half-Heusler AuBiCa, electrons / HSE06+SOC / Seebeck coefficient at 600 K (doping 1e+18 per cm³): -65 μV/K / Seebeck coefficient at 600 K (doping 1e+19 per cm³): -65 μV/K / Seebeck coefficient at 600 K (doping 1e+20 per cm³): -64 μV/K / Seebeck coefficient at 600 K (doping 1e+21 per cm³): -37 μV/K
monoclinic Cu2Pd (C2/m, monoclinic), +2.4% strain along [100], no Poisson relaxation / r2SCAN meta-GGA / density of states within about 0.2 eV of the Fermi level: 0.321 states/eV per atom / energy relative to the unstrained cell: 5.188 meV/atom / uniaxial stress, positive in tension: 5.239 GPa
orthorhombic Cu2S3Si (Cmc2_1, orthorhombic) / r2SCAN meta-GGA / distance to the next valence band: 0.28 eV
tetragonal Ni3RhSi4Y2 (P-4m2, tetragonal) / r2SCAN meta-GGA / resistivity times mean free path along worst axis: 19.9 ×10⁻¹⁶ Ω m²
Cs2NaGaF6 (R-3m), electrons / HSE06+SOC / Seebeck coefficient at 300 K (doping 1e+18 per cm³): -399 μV/K / Seebeck coefficient at 300 K (doping 1e+19 per cm³): -208 μV/K / Seebeck coefficient at 300 K (doping 1e+20 per cm³): -66 μV/K
La2BiO2 (I4/mmm) / r2SCAN meta-GGA / shear modulus: 31 GPa / Young's modulus: 81 GPa
Y2IrGa8 (P4/mmm) / r2SCAN meta-GGA / states at Fermi level with spin-orbit coupling: 0.35 per eV per atom
1T-S2Ta / r2SCAN+D3(BJ) / lattice constant a: 3.362 Å / lattice constant c: 5.920 Å / density: 7.024 g/cm³ / mean distance to the nearest neighbour: 2.464 Å; vs measured: a = 3.36, c = 5.9 Å (octahedral coordination), density = 7.1 g/cm³ (1s, pycnometry)
interface between Pt3Sn(111) and La2O3(0001) (A-type sesquioxide type) / r2SCAN+rVV10 (remark: this method failed a lab check: a work of adhesion's change between two substrates) / work of separation: 1.13 J/m² / work of adhesion (at most twice the metal's surface energy): 1.13 J/m² / contact angle: 110 degrees
cubic Co2FeSi (Fm-3m, cubic), Al_{Co} defect, 1-in-16 replacement / HSE06 hybrid DFT (remark: doubtful: it includes the strain energy of another functional's geometry) / substitution energy: 2.0 eV
rhombohedral AsNi2O6Sc (R3, rhombohedral) / HSE06 hybrid DFT / calculated widest gap near the Fermi level: 4.292 eV / calculated gap between filled and empty levels: 4.292 eV / largest spin moment on one atom: 1.709 μB
monoclinic Pt5Se4 (P2_1/c, monoclinic) / r2SCAN meta-GGA / interband ε2 (3 eV): 11 / interband ε2 (5 eV): 9.1